Simulation summary

[LDA] strontium antimonide SrSb (space group Fm-3m): density = 4.98 g/cm³, states at Fermi level = 1.39 per eV per atom
[HSE06] lithium gold nitride Li7Au2N3 (space group R-3m): calculated least direct gap = 1.54 eV
[r²SCAN+rVV10] Cr2SeSBr2 (space group Pmm2): density = 4.53 g/cm³, energy above competing phases = 18 meV/atom, cohesive energy = 3.70 eV/atom
[r²SCAN+U] magnesium cobalt molybdenum oxide Mg2CoMoO6 (space group R3): largest atomic moment = 2.53 μB, magnetisation = 0.00 T, lead of parallel spins over the best other order = -1 meV per magnetic atom
[HSE06] cubic cesium silver antimony chloride: calculated least direct gap = 3.26 eV
[r²SCAN, at 300 K with vibrations] AlGe3Si6 (space group I-4m2): volume at 300 K with vibrations by r2SCAN = 21.43 Å³ per atom
[r2SCAN] Re-Os-Ir-Al compound Re4Os3Ir3Al10 (space group P4mm): density = 13.05 g/cm³, cohesive energy = 6.22 eV/atom, states at Fermi level = 0.26 per eV per atom
[PBEsol] tantalum tungsten nitride TaWN (space group P3m1), at the lattice parameters of TaWC: mean distance to the nearest neighbour = 2.141 Å, mean distance from the N site to its 6 nearest neighbours = 2.148 Å
[PBE] N8P3V3 (space group R-3m), non-spin-polarized: density = 4.83 g/cm³, cohesive energy = 5.36 eV/atom, states at Fermi level = 0.34 per eV per atom
[HSE06] rubidium magnesium hydride Rb3MgH5 (space group I4/mcm): calculated least direct gap = 4.06 eV
[r2SCAN] GdRh5H4 (space group P1): density = 9.92 g/cm³, cohesive energy = 4.29 eV/atom, states at Fermi level = 0.55 per eV per atom
[r2SCAN] scandium tantalum boride ScTaB4 (space group P6/mmm): density = 7.89 g/cm³, cohesive energy = 7.06 eV/atom, states at Fermi level = 0.13 per eV per atom